Formula & Space group & Method & Remark & Result \\
\hline
stannite Cu2HgSiTe4 & I-42m & DFT (LDA) & - & volume of the unit cell (16 atoms) 427.4 Å³ \\
Mn3Fe5 & #155 & MEAM (force field) & - & cell volume (hexagonal axes, Z = 3) 293.4 Å³ \\
Ca3BeN2O & #123 & PET-OMAD-S (machine-learned potential) & - & cell volume V 97.79 Å³; number of atoms in the cell 7 \\
GaAl3B5 & P-3m1 & DFT-r2SCAN & - & unit cell volume (18 atoms) 178.6 Å³ \\
NbZn & #129 & mBEEF & - & volume of the unit cell 66.23 Å³; number of formula units Z 2 \\
SbAs3S6 & #7 & r2SCAN+rVV10 & - & conventional cell volume 512.8 Å³; number of formula units Z 2 \\
Au3C & R-3m & r2SCAN+rVV10 & - & volume of the unit cell (hexagonal axes, 12 atoms) 228.4 Å³; volume per atom 19.04 Å³ \\
Cu3InFe2S6 & #5 & DFT-PBEsol & not the ground state & cell volume 437.3 Å³; number of formula units Z 2 \\
Sb3Te4 & #166 & r2SCAN+D3(BJ) & - & unit cell volume (hexagonal axes, 21 atoms) 670.9 Å³ \\
BeZnSe2 & #26 & DFT (LDA) & - & volume of the unit cell 150.9 Å³; number of formula units Z 2; volume per atom 18.87 Å³ \\
PbCd4Se5 & #82 & r2SCAN+SOC & - & unit-cell volume 615.1 Å³; number of atoms in the cell 20; volume per atom 30.76 Å³ \\
La3ScBiSb3 & Amm2 & PET-OMat-S (machine-learned potential) & - & cell volume V (Z = 2) 530.9 Å³ \\
MnSiP5 & #8 & DFT-r2SCAN & - & unit cell volume 211.1 Å³; number of atoms in the cell 14 \\
Hf2Ti3SiCN3 & #44 & DFT-PBE & - & volume of the unit cell (Z = 2) 257.8 Å³ \\
Sr2LaRuO6 & #148 & SevenNet-l3i5 (machine-learned potential) & - & unit-cell volume (hexagonal axes, 30 atoms) 455.0 Å³ \\
Pr2MoB2O9 & #2 & DFT-HSE06 & - & volume of the unit cell 364.3 Å³; number of atoms in the cell 28 \\
PaBO4 & #141 & DFT-r2SCAN & - & unit cell volume 262.8 Å³; number of atoms in the cell 24 \\
Bi3SbO8 & P-1 & MACE-MPA-0 (machine-learned potential) & - & unit cell volume (Z = 1) 180.4 Å³ \\
YNiMn2O6 & #7 & r2SCAN+U & - & unit-cell volume 206.4 Å³; number of formula units Z 2 \\
CsNdZnTe3 & #63 & DFT-r2SCAN & - & cell volume V (Z = 4) 925.9 Å³ \\
CaCu2SiSe4 & #121 & DFT-PBEsol & - & unit cell volume 362.0 Å³; number of atoms in the cell 16; volume per atom 22.63 Å³ \\
Ni3Te2 & P21/m & DFT-r2SCAN & - & conventional cell volume (Z = 2) 173.3 Å³ \\
TiMoPt2Ni2 & #8 & DFT-PBEsol & - & volume of the unit cell 161.4 Å³; number of atoms in the cell 12 \\
CsPbBr3 & #167 & DFT-r2SCAN & - & conventional cell volume (hexagonal axes, Z = 6) 1229 Å³ \\